Within r2SCAN, harmonic, ZnPtF6 (R-3, No. 148) is found to have a top of the phonon spectrum by r2SCAN of 648 cm⁻¹, a lowest phonon among the waves that double the cell (negative if imaginary) by r2SCAN of 62 cm⁻¹, a ratio of the lowest phonon gap's upper edge to its lower (1 if there is no gap) by r2SCAN of 1.52, a root-mean-square displacement of F along one axis at 0 K by r2SCAN of 0.0622 Å, a mean frequency of F's phonons by r2SCAN of 335 cm⁻¹ and a mean force constant of F by r2SCAN of 162 N/m.
Ba2PtAu (Amm2, No. 38) was studied in r2SCAN, harmonic, where its top of the phonon spectrum by r2SCAN equals 117 cm⁻¹, its lowest phonon among the waves that double the cell (negative if imaginary) by r2SCAN equals 29 cm⁻¹, its ratio of the lowest phonon gap's upper edge to its lower (1 if there is no gap) by r2SCAN equals 1, its root-mean-square displacement of Pt along one axis at 0 K by r2SCAN equals 0.04261 Å, its mean force constant of Pt by r2SCAN equals 33 N/m and its root-mean-square displacement of Pt along one axis at 298 K by r2SCAN equals 0.136 Å.
Nd3NiGa10 (Pmmm, No. 47) was studied in r2SCAN, harmonic, where its top of the phonon spectrum by r2SCAN equals 272 cm⁻¹, its lowest phonon among the waves that double the cell (negative if imaginary) by r2SCAN equals 30 cm⁻¹, its ratio of the lowest phonon gap's upper edge to its lower (1 if there is no gap) by r2SCAN equals 1, its root-mean-square displacement of Ni along one axis at 0 K by r2SCAN equals 0.0428 Å, its mean frequency of Ni's vibrations by r2SCAN equals 182 cm⁻¹ and its mean force constant of Ni by r2SCAN equals 125 N/m.
SnGe2Si (I-42d, No. 122) was studied in r2SCAN, harmonic, where its top of the phonon spectrum by r2SCAN equals 392 cm⁻¹, its lowest phonon among the waves that double the cell (negative if imaginary) by r2SCAN equals 57 cm⁻¹, its ratio of the lowest phonon gap's upper edge to its lower (1 if there is no gap) by r2SCAN equals 1.48 and its harmonic heat capacity per volume at 298 K by r2SCAN equals 1.52 MJ/(m³·K).